Computed values

Ru2CoSi [F-43m]
functional: r²SCAN
crystal density: 9.305 g/cm^3
mean nearest-neighbor separation: 2.559 Å
lattice constant a: 5.910 Å
⟨d⟩ from the Ru site to its 8 NNs: 2.559 Å

orthorhombic ScNiGe [Pnma]
functional: r²SCAN
crystal density: 6.34 g/cm^3
energy relative to the most stable decomposition products: -59 meV per atom
cohesive energy of the solid: 5.04 eV/atom
D(EF): 0.43 per eV per atom